Calculated properties

We ran r²SCAN on Cu$_2$MgGe (Pnma) and found that its phonon-limited resistivity at 300 K along the best direction is 26.62 μΩ cm. When Ti$_2$ScB$_4$C (R$\bar{3}$m) is calculated with GGA-PBEsol, the phonon-limited resistivity at 300 K along the best direction is 8.22 μΩ cm, the ratio of the highest to the lowest resistivity by direction is 1.15, the phonon-limited resistivity at 77 K by Ziman's formula is 0.19 μΩ cm, the rise of the phonon-limited resistivity with temperature at 300 K is 0.567 % per K, the Drude lifetime of the electrons at 300 K is 29.5 fs and the plasma energy in PBEsol is 4.40 eV. When Ti$_5$Si$_3$C (P6$_3$/mcm) is calculated with r²SCAN, the phonon-limited resistivity at 300 K along the best direction is 37.48 μΩ cm, the ratio of the highest to the lowest resistivity by direction is 2.30, the phonon-limited resistivity at 77 K by Ziman's formula in r2SCAN is 8.03 μΩ cm, the rise of the phonon-limited resistivity with temperature at 300 K in r2SCAN is 0.390 % per K, the Drude lifetime of the electrons at 300 K in r2SCAN is 8.1 fs and the plasma energy in r2SCAN is 3.17 eV.